DFT results

DFT (r2SCAN) run on Ga1 Ir2 Sc1 [Fm-3m, #225] finished: colour CIELAB (L*) = 80, colour CIELAB (a*) = -7, colour CIELAB (b*) = 19, colour CIELAB (C*) = 20
r2SCAN+rVV10 run on Ca4 Sb3 [I-43d, #220] finished: colour CIELAB (L*) = 64, colour CIELAB (a*) = -5, colour CIELAB (b*) = -9, colour CIELAB (C*) = 10
DFT (r2SCAN) run on Cd1 Dy1 Ni4 [F-43m, #216] finished: colour CIELAB (L*) = 82, colour CIELAB (a*) = 0.00, colour CIELAB (b*) = 14, colour CIELAB (C*) = 14
DFT (r2SCAN) run on Sc1 Si4 Sr1 [Pbam, #55] finished: colour CIELAB (L*) = 77, colour CIELAB (a*) = 3, colour CIELAB (b*) = 3, colour CIELAB (C*) = 4
DFT (r2SCAN) run on W6AlSi [Pm-3] finished: colour CIELAB (L*) = 80, colour CIELAB (a*) = -2, colour CIELAB (b*) = -1, colour CIELAB (C*) = 2
DFT (r2SCAN) run on Ag1 Mn2 Ti3 [P4/mmm, #123] finished: colour CIELAB (L*) = 81, colour CIELAB (a*) = -3, colour CIELAB (b*) = 0.00, colour CIELAB (C*) = 3
DFT (r2SCAN) run on Mg1 Pt5 Si1 [P4/mmm, #123] finished: colour CIELAB (L*) = 81, colour CIELAB (a*) = -2, colour CIELAB (b*) = -3, colour CIELAB (C*) = 3
r2SCAN+rVV10 run on In4 P1 Sb3 [Pmm2, #25] finished: colour CIELAB (L*) = 70, colour CIELAB (a*) = 1, colour CIELAB (b*) = 2, colour CIELAB (C*) = 2
r2SCAN+rVV10 run on Ag1 Se3 Te1 [C2/m, #12] finished: colour CIELAB (L*) = 66, colour CIELAB (a*) = -3, colour CIELAB (b*) = -3, colour CIELAB (C*) = 5
r2SCAN+rVV10 run on Se2 Ta5 [I4/mmm, #139] finished: colour CIELAB (L*) = 76, colour CIELAB (a*) = -1, colour CIELAB (b*) = 11, colour CIELAB (C*) = 11
DFT (r2SCAN) run on Co4 Ga1 Nb1 [F-43m, #216] finished: colour CIELAB (L*) = 80, colour CIELAB (a*) = 3, colour CIELAB (b*) = 2, colour CIELAB (C*) = 3
r2SCAN+rVV10 run on Li2PdCl5 [Cmcm] finished: colour CIELAB (L*) = 62, colour CIELAB (a*) = 7, colour CIELAB (b*) = 13, colour CIELAB (C*) = 15
DFT (r2SCAN) run on U2Co3Ge [P63/mmc] finished: colour CIELAB (L*) = 82, colour CIELAB (a*) = 1, colour CIELAB (b*) = 3, colour CIELAB (C*) = 3
DFT (r2SCAN) run on La2 Rh1 Sn6 [Amm2, #38] finished: colour CIELAB (L*) = 77, colour CIELAB (a*) = 1, colour CIELAB (b*) = 4, colour CIELAB (C*) = 4
DFT (r2SCAN) run on Sc4AuZnC2 [P-6m2] finished: colour CIELAB (L*) = 75, colour CIELAB (a*) = -1, colour CIELAB (b*) = 1, colour CIELAB (C*) = 2
DFT (r2SCAN) run on ScSn [Pnma] finished: colour CIELAB (L*) = 73, colour CIELAB (a*) = 2, colour CIELAB (b*) = 1, colour CIELAB (C*) = 2
DFT (r2SCAN) run on B1 Mo1 W2 [Cmcm, #63] finished: colour CIELAB (L*) = 80, colour CIELAB (a*) = 0.00, colour CIELAB (b*) = 3, colour CIELAB (C*) = 3
DFT (r2SCAN) run on MgCu4Al [F-43m] finished: colour CIELAB (L*) = 86, colour CIELAB (a*) = -1, colour CIELAB (b*) = 7, colour CIELAB (C*) = 7
DFT (r2SCAN) run on Mg3 Zn1 [Cmcm, #63] finished: colour CIELAB (L*) = 95, colour CIELAB (a*) = 0.00, colour CIELAB (b*) = -1, colour CIELAB (C*) = 1
DFT (r2SCAN) run on Au2 Ga2 Y1 [I4/mmm, #139] finished: colour CIELAB (L*) = 79, colour CIELAB (a*) = 4, colour CIELAB (b*) = 11, colour CIELAB (C*) = 11
DFT (r2SCAN) run on C1 La5 S4 [I4/m, #87] finished: colour CIELAB (L*) = 48, colour CIELAB (a*) = 5, colour CIELAB (b*) = -2, colour CIELAB (C*) = 6
DFT (r2SCAN) run on Ta3NbAu [P-1] finished: colour CIELAB (L*) = 81, colour CIELAB (a*) = 2, colour CIELAB (b*) = 5, colour CIELAB (C*) = 6
DFT (r2SCAN) run on Ag4 Ir1 Y5 [P4/mmm, #123] finished: colour CIELAB (L*) = 70, colour CIELAB (a*) = 7, colour CIELAB (b*) = 7, colour CIELAB (C*) = 10
DFT (r2SCAN) run on Ga3 Ge2 Ir1 Sc3 [P-62m, #189] finished: colour CIELAB (L*) = 76, colour CIELAB (a*) = 1, colour CIELAB (b*) = -2, colour CIELAB (C*) = 2